DFT results

CaBaGe [#62], at T = 600 K / r2SCAN / median free path (heat carriers) 16 nm / median speed (heat carriers) 1.9 km/s / median lifetime (heat carriers) 7.0 ps
Ca2Ge [Pnma], at 600 K / r2SCAN / median free path (heat carriers) 5.3 nm / median speed (heat carriers) 2.3 km/s / median lifetime (heat carriers) 2.1 ps
GaZn₂CuTe₄ [#121], at T = 600 K / r²SCAN+rVV10 / median free path (heat carriers) 85 nm / median speed (heat carriers) 2.1 km/s / median lifetime (heat carriers) 40 ps
TiPr₂O₅ [#62], at T = 600 K / r2SCAN / median free path (heat carriers) 15 nm / median speed (heat carriers) 2.9 km/s / median lifetime (heat carriers) 5.1 ps
MoN₂ [#194], at T = 600 K / r2SCAN / median free path (heat carriers) 65 nm / median speed (heat carriers) 5.1 km/s / median lifetime (heat carriers) 13 ps
PrSbO₄ [#14], at T = 300 K / r2SCAN / median free path (heat carriers) 27 nm / median speed (heat carriers) 2.9 km/s / median lifetime (heat carriers) 7.7 ps
RhCrBr₆ [#5], at T = 600 K / r²SCAN+U+rVV10 / median free path (heat carriers) 16 nm / median speed (heat carriers) 1.8 km/s / median lifetime (heat carriers) 8.0 ps
Gd₂NBr₃ [#2], at T = 300 K / r²SCAN+rVV10 / median free path (heat carriers) 12 nm / median speed (heat carriers) 1.9 km/s / median lifetime (heat carriers) 6.4 ps
Al₂Si₄O₁₂ [#2], at T = 600 K / r²SCAN+rVV10 / median free path (heat carriers) 14 nm / median speed (heat carriers) 4.1 km/s / median lifetime (heat carriers) 2.7 ps
Fe6Ge5 [C2/m], at 600 K / r2SCAN / median free path (heat carriers) 5.3 nm / median speed (heat carriers) 2.5 km/s / median lifetime (heat carriers) 1.9 ps
CrSBr [Pmmn], at 300 K / r²SCAN+rVV10 / median free path (heat carriers) 32 nm / median speed (heat carriers) 2.6 km/s / median lifetime (heat carriers) 12 ps
CdI2-type VI₂, at T = 300 K / r²SCAN+U+rVV10 / median free path (heat carriers) 49 nm / median speed (heat carriers) 1.8 km/s / median lifetime (heat carriers) 22 ps
Tl₂SiS₃ [#2], at T = 300 K / r²SCAN+rVV10 / median free path (heat carriers) 9.0 nm / median speed (heat carriers) 1.2 km/s / median lifetime (heat carriers) 7.3 ps
cubic BaSnO3 [Pm-3m], at 300 K / r2SCAN / median free path (heat carriers) 16 nm / median speed (heat carriers) 3.3 km/s / median lifetime (heat carriers) 6.7 ps
ZnPdTeO6 [P-31c], at 300 K / r2SCAN / median free path (heat carriers) 39 nm / median speed (heat carriers) 3.2 km/s / median lifetime (heat carriers) 12 ps
Ba2CaCr2O6 [I4/mmm], at 600 K / r²SCAN+U / median free path (heat carriers) 11 nm / median speed (heat carriers) 2.8 km/s / median lifetime (heat carriers) 4.0 ps
BeZnTe₂ [#8], at T = 300 K / r²SCAN+rVV10 / median free path (heat carriers) 180 nm / median speed (heat carriers) 2.1 km/s / median lifetime (heat carriers) 79 ps
CuMgSe₂O₈ [#14], at T = 300 K / r2SCAN / median free path (heat carriers) 31 nm / median speed (heat carriers) 2.6 km/s / median lifetime (heat carriers) 11 ps
CrNaSi₂O₆ [#15], at T = 600 K / r²SCAN+U / median free path (heat carriers) 15 nm / median speed (heat carriers) 4.0 km/s / median lifetime (heat carriers) 3.1 ps
AlCa₃N₃ [#14], at T = 300 K / r2SCAN / median free path (heat carriers) 19 nm / median speed (heat carriers) 3.5 km/s / median lifetime (heat carriers) 4.8 ps
MnGeO₄ [#65], at T = 300 K / r²SCAN+U / median free path (heat carriers) 74 nm / median speed (heat carriers) 4.8 km/s / median lifetime (heat carriers) 15 ps
AlIn₂As₃ [#119], at T = 300 K / r²SCAN+rVV10 / median free path (heat carriers) 270 nm / median speed (heat carriers) 2.3 km/s / median lifetime (heat carriers) 100 ps
GaSrGeH [#156], at T = 300 K / r2SCAN / median free path (heat carriers) 30 nm / median speed (heat carriers) 2.3 km/s / median lifetime (heat carriers) 12 ps
SnYF₇ [#14], at T = 300 K / r2SCAN / median free path (heat carriers) 23 nm / median speed (heat carriers) 2.9 km/s / median lifetime (heat carriers) 7.2 ps
Ti2GaN [P63/mmc], at 300 K / r2SCAN / median free path (heat carriers) 38 nm / median speed (heat carriers) 3.7 km/s / median lifetime (heat carriers) 11 ps
CuErBaS₃ [#63], at T = 300 K / r2SCAN / median free path (heat carriers) 19 nm / median speed (heat carriers) 1.7 km/s / median lifetime (heat carriers) 12 ps
Cu2Mg11O13 [C2/m], at 600 K / r2SCAN / median free path (heat carriers) 17 nm / median speed (heat carriers) 4.4 km/s / median lifetime (heat carriers) 4.1 ps
GeVO₄ [#65], at T = 600 K / r²SCAN+U / median free path (heat carriers) 13 nm / median speed (heat carriers) 4.7 km/s / median lifetime (heat carriers) 2.5 ps
Al₂SrSb₂ [#166], at T = 300 K / r²SCAN+rVV10 / median free path (heat carriers) 44 nm / median speed (heat carriers) 2.2 km/s / median lifetime (heat carriers) 19 ps
Nb₅Ge₃ [#140], at T = 600 K / r2SCAN / median free path (heat carriers) 23 nm / median speed (heat carriers) 3.1 km/s / median lifetime (heat carriers) 7.8 ps
MgBa₂B₆O₁₂ [#148], at T = 600 K / r2SCAN / median free path (heat carriers) 14 nm / median speed (heat carriers) 3.1 km/s / median lifetime (heat carriers) 3.2 ps
Cu3NbSeS3 [R3m], at 600 K / r2SCAN / median free path (heat carriers) 36 nm / median speed (heat carriers) 2.3 km/s / median lifetime (heat carriers) 14 ps